formula, symmetry, case, method, remark, result
ZrMoN2, Pnma, "B substituting for N (next to 3 Mo and 3 Zr), 1 in 16", TM, doubtful: it includes the strain energy of another functional's geometry, substitution energy 1.36 eV
a-Zr15Ta13.1Hf3.1O68.8, -, -, r²SCAN+rVV10, a learned potential made the glass; this method failed its lab check; its conductivities tend to be low, AF thermal conductivity at 600 K 1.05 W/mK
Tl3V5O14, P31m, -, DFT-HSE06, -, calculated minimum direct band gap 2.95 eV; calculated band gap with SOC 2.91 eV
"orthorhombic NdGaO3(100)/tetragonal CuGaSe2(110) stack, coincidence cell 2", -, -, r²SCAN+rVV10, -, work of separation W_sep 1.29 J/m2; shortest distance across the interface 1.89 Å; interface dipole -1.23 eV
Ba2ZnSc(BO3)3, P-1, at 300 K, DFT-r2SCAN, -, ω at 50% κ_ph accumulation 45 cm^-1; ω at 90% κ_ph accumulation 123 cm^-1
Ag3Cd2PuO6, C2/m, -, r²SCAN+U, -, magnetic moment per atom 0.00 μB/atom
C15H9BrN2O, P-1, -, r²SCAN+rVV10, -, energy separation ΔE to the next valence band 0.05 eV
MnFe5Co2, I4/mmm, -, DFT (LDA), -, magnetic moment per atom 2.07 μB/atom
a-GeSe (atomic ratio Ge:Se = 33:67), -, -, r²SCAN+rVV10, a learned potential made the glass, volumetric mass density 4.08 g cm⁻³
Sc4Ga2O, P21/m, -, DFT-r2SCAN, "metallic, and in good metals electrons carry most of the heat", K/G 1.93; longitudinal sound velocity v_L 5.61 km/s; transverse speed of sound 3.11 km/s; average sound speed v_avg 3.46 km/s; T_Debye 384 K; minimum lattice thermal conductivity κ_min 0.91 W/mK
Sr2Pt2In, C2/c, "neutral point defect V_Sr, Sr-rich conditions", DFT-r2SCAN, -, defect formation energy 2.59 eV
Bi4ZnO9, P2/c, -, DFT-r2SCAN, -, mean Bi Bader volume 16.0 Å³; mean Zn Bader volume 10.4 Å³; mean O Bader volume 14.1 Å³